Calculated properties

With rVV10, we obtain for GeIBr (Pmn21, no. 31) a cell volume V of 205.1 Å³, a number of formula units Z of 2 and a volume per atom of 34.19 Å³.
With DFT (r2SCAN), we obtain for Li2PdPt intermetallic (Imm2, no. 44) a conventional cell volume of 109.1 Å³ and a number of formula units Z of 2.
With SevenNet-0 (machine-learned potential), we obtain for BaErB2O6 (R-3) a volume of the conventional unit cell (hexagonal axes, 30 atoms) of 438.9 Å³.
Calculations on tetragonal BiOCl (P4/nmm) with r2SCAN+D4 yield a volume of the conventional unit cell (Z = 2) of 112.3 Å³.
With DFT (PBEsol), we obtain for MoCo4Al5 (P4/mmm) a unit cell volume of 119.7 Å³ and a number of atoms in the cell of 10.
Calculations on calcium gallium nitride (Ca7Ga3N2) (Cmmm, no. 65) with DFT (r2SCAN) yield a volume of the conventional unit cell of 553.2 Å³, a number of formula units Z of 2 and a volume per atom of 23.05 Å³.
With DFT (r2SCAN), we obtain for CaPd2Zn3 (P6/mmm) a volume of the unit cell of 103.6 Å³ and a number of atoms in the cell of 6.
Calculations on Pb2SeS (P4mm, no. 99) with r2SCAN+rVV10 yield a volume of the conventional unit cell of 110.8 Å³ and a number of formula units Z of 1.
Calculations on Y2PtGa3 intermetallic (Cm, no. 8) with DFT (r2SCAN) yield a volume of the conventional unit cell (12 atoms) of 238.2 Å³ and a volume per atom of 19.85 Å³.
Calculations on TaVRhIr intermetallic (I-4m2, no. 119) with DFT (r2SCAN) yield a unit cell volume of 118.8 Å³ and a number of formula units Z of 2.
Calculations on SbI3Br2Cl6 (P-1, no. 2) with HSE06+D3(BJ) yield a unit cell volume of 385.6 Å³ and a number of formula units Z of 1.
With PET-MAD-S 1.6+D3(BJ) (machine-learned potential), we obtain for BSeS (P-1) a unit-cell volume (Z = 2) of 141.4 Å³.
With DFT (r2SCAN), we obtain for Ga3BO6 (Pna21, no. 33) a cell volume of 381.6 Å³ and a number of formula units Z of 4.
Calculations on scandium iron oxide (ScFeO3) (R-3c, no. 167) with vdW-DF-cx (remark: doubtful) yield a volume of the unit cell (hexagonal axes) of 282.7 Å³, a number of formula units Z of 6 and a volume per atom of 9.424 Å³.
Calculations on Sc8C2O (C2/m) with DFT (PBEsol) yield a cell volume of 384.3 Å³, a number of formula units Z of 2 and a volume per atom of 17.47 Å³.
With DFT (r2SCAN), we obtain for erbium borate (ErBO3) (R-3c, no. 167) a unit cell volume (hexagonal axes) of 344.7 Å³, a number of atoms in the cell of 30 and a volume per atom of 11.49 Å³.
With DFT (r2SCAN), we obtain for NaAcPo2 (R-3m, no. 166) a unit-cell volume (hexagonal axes, Z = 3) of 473.0 Å³.
With PW91, we obtain for AgHg3Li12 (Pm-3m) a unit-cell volume of 265.5 Å³ and a number of formula units Z of 1.
Calculations on Na2TlPSe4 (I-42m, no. 121) with DFT (PBEsol) yield a cell volume (Z = 2) of 434.7 Å³.
With BEEF-vdW, we obtain for CsCl-type PdLi (Pm-3m) a unit cell volume of 27.48 Å³ and a number of formula units Z of 1.
Calculations on Nb6MoCo5 (Immm) with MACE-MPA-0 (machine-learned potential) yield a unit cell volume of 358.9 Å³ and a number of formula units Z of 2.
With DFT (r2SCAN), we obtain for Sc2ZrNiCu2Ga3 (Imm2, no. 44) a unit cell volume of 571.9 Å³ and a number of formula units Z of 4.
Calculations on BaSrCeSnO6 (Pmmm) with DFT (r2SCAN) yield a volume of the conventional unit cell (Z = 1) of 155.2 Å³ and a volume per atom of 15.52 Å³.
Calculations on zinc-blende GaSb (F-43m) with DFT (r2SCAN) yield a unit cell volume of 230.6 Å³, a number of atoms in the cell of 8 and a volume per atom of 28.83 Å³.
With DFT-LDA, we obtain for magnesium zinc oxide (Mg2Zn3O5) (I-4m2, no. 119) a unit-cell volume of 230.4 Å³ and a number of formula units Z of 2.
Calculations on Ti2CrCN2 (Immm, no. 71) with MACE-MPA-0 (machine-learned potential) yield a unit-cell volume (Z = 2) of 110.0 Å³.
Calculations on CsCl-type ZrRu with HSEsol yield a unit cell volume (Z = 1) of 33.54 Å³.
With DFT (r2SCAN), we obtain for Hf2Co7 intermetallic (C2/m, no. 12) a volume of the unit cell of 230.8 Å³, a number of atoms in the cell of 18 and a volume per atom of 12.82 Å³.
With DFT (r2SCAN), we obtain for ordered CsMg4Sb0.5As2.5 (P4/mmm, no. 123) a unit cell volume of 448.5 Å³ and a number of atoms in the cell of 16.
With r2SCAN+D3(BJ), we obtain for In2SnSi3O11 (P1, no. 1) a conventional cell volume (17 atoms) of 236.2 Å³.
Calculations on lanthanum thorium molybdenum oxide (LaThMo2O7) (Imma, no. 74) with r2SCAN+U yield a unit cell volume (Z = 4) of 601.5 Å³.
With MS2, we obtain for Zr7Pt10 (Cmce) a volume of the unit cell of 1209 Å³ and a number of atoms in the cell of 68.